Calculated properties

LaScSb [I4/mmm, #139], dilute Ni impurity / r²SCAN+rVV10 (remark: it replaces Sb; with a chemical potential of -3.01 eV for the replaced atom) / heat of solution from its element -0.07 eV